Simulation summary

[r2SCAN with hybrid band edges] interface between Ca₀.₅Ti₀.₅O₁.₀₉N₀.₂₇ and 4H-SiC (remark: a learned potential made the glass): valence band offset ΔE_v (positive if lower in the insulator) = 1.516 eV